| formula | space group | system | method | remark | formation energy with Fermi level in mid gap [eV] |
|---|---|---|---|---|---|
| tetragonal scheelite BiVO4 | - | O vacancy, under the most favorable growth conditions for the defect | r2SCAN with HSE06 band edges | further charges may be stable | -0.47 |
| stannite Cu2ZnGeS4 | I-42m | N on S's site, in the growth that favours it most | r2SCAN with HSE06 band edges | - | 2.33 |
| triclinic NbSe2Cl2 | P-1, No. 2 | Cl vacancy, 2i site, fractional coordinates 0.42, 0.85, 0.22, growth regime where this defect forms most readily | r2SCAN+rVV10 with HSE06 band edges | - | 1.72 |
| Cd2Si2AsP3 | C2 | O on As's site, in the growth that favours it most | r2SCAN with HSE06 band edges | further charges may be stable | 2.14 |
| monoclinic CsSi(P2O7)F | P21, No. 4 | F-on-O antisite, 2a position (0.3, 0.39, 0.41), optimal growth conditions for forming this defect | r2SCAN with HSE06 band edges | - | 1.00 |
| hexagonal Cs3B6H12Se4Br | P63mc, No. 186 | Br vacancy, in equilibrium with the competing phases the host would decompose into | r2SCAN with HSE06 band edges | - | 1.72 |
| orthorhombic SiSe2 | Ibam | As on Si's site, in the growth that favours it most | r2SCAN+rVV10 with HSE06 band edges | - | 0.98 |
| Li3AlN2 | Ia-3 | interstitial H, in the growth that favours it most | r2SCAN with HSE06 band edges | further charges may be stable | 1.45 |
| monoclinic Zn2Ge2AsP3 | C2, No. 5 | Zn-site Er, under the most favorable growth conditions for the defect | r2SCAN with HSE06 band edges | - | 2.63 |
| trigonal MoSeS | P-3m1, No. 164 | Mo-site Nb, under the most favorable growth conditions for the defect | r2SCAN+rVV10 with HSE06 band edges | - | -0.30 |
| ZnSnF6 | R-3 | O on F's site, in the growth that favours it most | r2SCAN with HSE06 band edges | - | 1.96 |
| Ag2MgSnS4 | P-42m | interstitial H, in the growth that favours it most | r2SCAN with HSE06 band edges | further charges may be stable | 1.10 |